Calculated properties

DFT (r2SCAN) gives Al₇Ag₅ (space group Pmm2) an energy width ΔE of the hyperbolic window of 0.00 eV and a mean imaginary dielectric constant ε₂ due to interband transitions at wavelengths of 800 to 2500 nm of 86.